First-principles data

According to r²SCAN+rVV10, Cu₃Tl₂O₄ in C2/m has a conventional cell volume (Z = 2) of 287.8 Å³.

According to SevenNet-l3i5 (machine-learned potential), Ba2NiSi3 in Pmm2 has a unit cell volume (Z = 1) of 149.6 Å³.

At the PET-MAD-S 1.6 (machine-learned potential) level, Nb₅Hf₃C₅N₃ in Amm2 shows a volume of the unit cell (Z = 2) of 368.0 Å³.

At the DFT-PBEsol level, CsCl-type AgCd (remark: doubtful) shows a volume of the conventional unit cell (2 atoms) of 36.31 Å³ and a volume per atom of 18.15 Å³.